Calculations on hexagonal N₂NbSc in P6₃/mmc, #194 with r2SCAN meta-GGA yield a first-order pressure coefficient of the electronic gap of -1.8 meV/GPa, a theoretical dE_g/d ln V of 0.50 eV, a theoretical rate of change of the minimum vertical gap with the natural logarithm of volume of 0.50 eV and an incompressibility K of 278 GPa.

Calculations on monoclinic Cl₉Rb₃TlV₂ in C2/m, #12 with HSE06 hybrid DFT yield a maximum absolute site-projected moment within V spheres of 2.35 μB.